Calculated properties

r2SCAN meta-GGA gives trigonal CoNiAs2 [P-3m1, trigonal] a minimum cobalt–arsenic bond distance d_min of 2.39 Å and a minimum nickel–arsenic bond distance d_min of 2.43 Å.
r2SCAN meta-GGA predicts that rhombohedral Sc4Rh3Pd [R-3m, rhombohedral] has a minimum scandium–rhodium bond distance d_min of 2.76 Å and a minimum scandium–palladium bond distance d_min of 2.81 Å.
r2SCAN meta-GGA predicts that RbNpF5 [C2/c] has a minimum neptunium–fluorine bond distance d_min of 2.11 Å and a minimum rubidium–fluorine bond distance d_min of 2.75 Å.
r2SCAN+rVV10 predicts that Ba2ZnSbN [P21/m] has a minimum zinc–nitrogen bond distance d_min of 1.90 Å, a minimum barium–nitrogen bond distance d_min of 2.62 Å and a minimum zinc–antimony bond distance d_min of 2.65 Å.